Simulation summary

Formula, Symmetry, Functional, Result
LuV2Al20, Fd-3m, r²SCAN, ⟨V_Bader⟩(Lu) 15.5 Å^3; ⟨V_Bader⟩(V) 15.2 Å^3; ⟨V_Bader⟩(Al) 16.2 Å^3
Mg2PtSi2, C2/m, r²SCAN, ⟨V_Bader⟩(Mg) 6.2 Å^3; ⟨V_Bader⟩(Pt) 29.2 Å^3; ⟨V_Bader⟩(Si) 22.0 Å^3
RbLiHgBr4, P21/m, r2SCAN+rVV10, ⟨V_Bader⟩(Rb) 29.4 Å^3; ⟨V_Bader⟩(Li) 3.7 Å^3; ⟨V_Bader⟩(Hg) 23.7 Å^3; ⟨V_Bader⟩(Br) 38.9 Å^3
CuAlCr4Te8, F-43m, r2SCAN+rVV10, ⟨V_Bader⟩(Cu) 17.4 Å^3; ⟨V_Bader⟩(Al) 8.7 Å^3; ⟨V_Bader⟩(Cr) 12.2 Å^3; ⟨V_Bader⟩(Te) 35.8 Å^3